Simulation summary

Q: What does DFT-LDA give for TiCoGe (P-62m, no. 189)?
A: The volume of the conventional unit cell (Z = 3) is 117.2 Å³.

Q: What does hybrid DFT (HSE06) give for Au3Sb2 (Ibam, no. 72)?
A: The volume of the conventional unit cell is 448.4 Å³ and the number of atoms in the cell is 20.

Q: What does DFT (r2SCAN) give for Pt3ZrO (Pm-3m, no. 221)?
A: The volume of the conventional unit cell (5 atoms) is 79.06 Å³.

Q: What does DFT (PBEsol) give for Mo4CoPtNi2 (P4/mmm, no. 123)?
A: The volume of the conventional unit cell (Z = 1) is 106.1 Å³.